Q: What does r2SCAN+rVV10 give for orthorhombic Ba4BiBr3 (space group No. 65)?
A: The volume is 38.5 Å³ per atom.

Task: estimate the r2SCAN + SOC result for monoclinic K3TlBr6 (space group No. 14).
Answer: valence spin splitting 0.00 meV, valence spin splitting coefficient α 0.00 eV Å, conduction spin splitting 0.00 meV and conduction spin splitting coefficient α 0.00 eV Å

Task: estimate the HSE06 result for KPu(AsO4)2 (space group C2/m).
Answer: theoretical least direct gap 2.28 eV

Task: estimate the r2SCAN result for hexagonal V3SiC2 (space group No. 194).
Answer: mean energy of a set of vacancies 1.05 eV

Task: estimate the r2SCAN result for rhombohedral barium zirconium borate (BaZr(BO3)2) (space group No. 167).
Answer: field gradient Vzz (Ba) 1.28 ×10²¹ V/m², field gradient's asymmetry (Ba) 0.00, quadrupole coupling size (Ba) 7.31 MHz, highest NQR line (Ba) 3.66 MHz, field gradient Vzz (Zr) -0.71 ×10²¹ V/m² and field gradient's asymmetry (Zr) 0.00

Task: estimate the r2SCAN+rVV10 result for monoclinic C4H2N3O4Rb (space group No. 14).
Answer: field gradient Vzz (Rb) -5.45 ×10²¹ V/m², field gradient's asymmetry (Rb) 0.40, quadrupole coupling size (Rb) 17.6 MHz and highest NQR line (Rb) 9.04 MHz

Task: estimate the r2SCAN result for the orthorhombic Pd3Be(021) surface (space group No. 63) (Pd-terminated, with Pd and Be beneath).
Answer: work function 4.86 eV

Task: estimate the r2SCAN result for trigonal BaTiTeO6 (space group No. 149).
Answer: electronic permittivity 3.70, ionic permittivity 9.10, refractive index 1.92, birefringence 0.251, reflectance below the gap 0.100 and electronic polarisability 15.4 Å³ per formula unit